Calculated properties

Q: What does HSE06 give for PdAuIn2 (P4/mmm) (at 10 GPa) (remark: without LO-TO splitting)?
A: The highest-frequency Γ mode without LO–TO splitting is 173 cm⁻¹.

Q: What does r2SCAN+rVV10 give for SbSI (Pnma) (remark: has imaginary modes; without LO-TO splitting)?
A: The highest-frequency Γ mode without LO–TO splitting is 320 cm⁻¹.